HSE run on Ni6AlGaSi4 (P6/mmm, hexagonal) finished: unit cell volume = 154.1 Å³, number of atoms in the cell = 12, volume per atom = 12.84 Å³
r2SCAN+rVV10 run on MgAl6As4Se4 (F-43m, cubic) finished: unit cell volume = 1441 Å³, number of atoms in the cell = 60
SevenNet-l3i5 (machine-learned potential) run on Sr2BiAsO2Te3 (Cm, monoclinic) finished: unit cell volume = 498.0 Å³, number of atoms in the cell = 18
r²SCAN run on CrNi3B4 (Pm, monoclinic) finished: unit cell volume (Z = 1) = 64.08 Å³
HSE run on Cu3BSe4 (I-42m, tetragonal) finished: unit cell volume (Z = 2) = 299.8 Å³
r²SCAN run on ordered In0.25Ga0.75As (Amm2, orthorhombic) finished: unit cell volume = 386.5 Å³, number of atoms in the cell = 16
r2SCAN+rVV10 run on Cs4Ge(P2Se6)2 (Pca21) finished: unit cell volume = 2663 Å³, number of formula units Z = 4, volume per atom = 31.70 Å³
GGA-PBE run on MgAs2O4 (P21, monoclinic) finished: unit cell volume = 229.2 Å³, number of formula units Z = 2
r²SCAN run on YPt2Zn4 (P42/mnm, tetragonal) finished: unit cell volume = 234.2 Å³, number of atoms in the cell = 14
r2SCAN+rVV10 run on CuGaAl2 (Cmcm) finished: unit cell volume (16 atoms) = 247.1 Å³, volume per atom = 15.44 Å³
HSE run on Ga2Sb (P63/mmc, hexagonal) finished: unit cell volume (6 atoms) = 131.0 Å³, volume per atom = 21.83 Å³
GGA-PBEsol run on Zr2N2Te (Immm) finished: unit cell volume = 192.4 Å³, number of formula units Z = 2